Computed values

compound; space group; method; enthalpy of formation [eV per atom]
Be₃HgZn₃Se₇; R3m; SevenNet-0 (machine-learned potential); -0.61
Na2LaBiTe4; P2/m; r2SCAN+rVV10; -1.13